Simulation summary

r2SCAN+rVV10 gives Ba₂SnAs₂ (space group P2₁/c) an effective hole mass m_h parallel to [101] of 0.93 mₑ, a b-axis hole effective mass of 1.3 mₑ and a hole effective mass along a direction 8° from [10−1] of 1.5 mₑ.

r2SCAN+rVV10 gives Ni₂In₃(0001) on a tungsten disulfide (0001) substrate (remark: this method failed a lab check: work of separation) an interface separation energy of 0.43 J/m^2.

r2SCAN with spin–orbit coupling gives mobile electrons in cubic HfV₂O₇ (space group Pa-3) a maximum PF/τ at 300 K of 12 ×10¹⁰ W/(m K² s), a maximum PF/τ at 600 K of 27 ×10¹⁰ W/(m K² s) and a maximum PF/τ at 900 K of 37 ×10¹⁰ W/(m K² s).

r2SCAN meta-GGA predicts that KNaS2O7 (space group P-1) has a hole effective mass at 8° from the a axis of 14 mₑ, a hole effective mass along a direction 19° from [01−1] of 18 mₑ and a hole effective mass along a direction 19° from [011] of 41 mₑ.